Within DFT-PBEsol, Ta2Pd3Ag in P4mm is found to have a unit cell volume of 94.80 Å³ and a number of formula units Z of 1.